| formula | symmetry | case | theory | remark | result |
|---|---|---|---|---|---|
| spinel nickel orthogermanate(311) surface | - | - | r2SCAN | - | E_surf 1.78 J/m^2 |
| Sc5Rh2In4(100) surface | Pbam | terminated by Sc over In | r2SCAN | - | half the trace of the surface stress tensor (tensile positive) 0.7 N/m |
| MnWB4 | Immm | - | PBEsol | doubtful | lowest zone-centre optic mode frequency (negative when imaginary) -48.65 1/cm |
| CdSnGe2P4 | I-4 | cell parameters taken from CdZnGe2P4 | r2SCAN | - | N(E) within ~0.2 eV of E_F 0.533 states/eV per atom |